Task: estimate the phonons at Γ and the response to a field (r2SCAN) result for Fe3Al2Si3 in P-1.
Answer: low-frequency dielectric constant used as input to AMSET 44.2 and effective PO phonon energy ħω_PO 49 meV

Q: What does phonons at Γ and the response to a field (r2SCAN+rVV10) give for BiScO3 in C2/c?
A: The low-frequency dielectric constant used as input to AMSET is 39.6 and the effective PO phonon energy ħω_PO is 48 meV.

Q: What does phonons at Γ and the response to a field (r2SCAN) give for BaBeSiSe4 in Ama2, No. 40 (temperature: 300, bands: hse06, carriers: holes, doping: 19)?
A: The low-frequency dielectric constant used as input to AMSET is 8.4 and the effective PO phonon energy ħω_PO is 22 meV.

Task: estimate the phonons at Γ and the response to a field (r2SCAN+rVV10) result for SnGeTe2 in R3m.
Answer: low-frequency dielectric constant used as input to AMSET 126.6 and effective PO phonon energy ħω_PO 17 meV

Q: What does phonons at Γ and the response to a field (r2SCAN+rVV10) give for Ba2AuBi in Fm-3m, No. 225?
A: The low-frequency dielectric constant used as input to AMSET is 28.4 and the effective PO phonon energy ħω_PO is 12 meV.

Task: estimate the phonons at Γ and the response to a field (r2SCAN) result for Sr2GeO4 in P21/c, No. 14.
Answer: low-frequency dielectric constant used as input to AMSET 12.2 and effective PO phonon energy ħω_PO 48 meV

Q: What does phonons at Γ and the response to a field (r2SCAN) give for ZrSnSe4 in P-3m1, No. 164 (temperature: 900, bands: hse06, carriers: electrons, doping: 19)?
A: The low-frequency dielectric constant used as input to AMSET is 26.9 and the effective PO phonon energy ħω_PO is 27 meV.

Task: estimate the phonons at Γ and the response to a field (r2SCAN+rVV10) result for CdZnSeS in R3m, No. 160.
Answer: low-frequency dielectric constant used as input to AMSET 9.2 and effective PO phonon energy ħω_PO 33 meV

Q: What does phonons at Γ and the response to a field (r2SCAN+rVV10) give for TmTh2Pt2AgSn3 in P3m1, No. 156 (temperature: 300, carriers: holes, doping: 19)?
A: The low-frequency dielectric constant used as input to AMSET is 24.6 and the effective PO phonon energy ħω_PO is 16 meV.

Task: estimate the phonons at Γ and the response to a field (r2SCAN) result for NaCuSb2 in Pna21, No. 33 (temperature: 900, bands: hse06, carriers: electrons, doping: 19).
Answer: low-frequency dielectric constant used as input to AMSET 19.5 and effective PO phonon energy ħω_PO 12 meV